Computed values

a hexagonal WC(101̄0)/tetragonal Ta₃B₂(100) junction was studied in r²SCAN+rVV10, where its work of separation equals 5.28 J/m², its shortest distance across equals 1.52 Å and its contact potential equals 0.910 eV.
Within r²SCAN+rVV10, an orthorhombic Ag₃Sn(001)/monoclinic Co₂Al₉(001) junction is found to have a work of separation of 1.93 J/m², a shortest distance across of 2.51 Å and a contact potential of -0.00593 eV.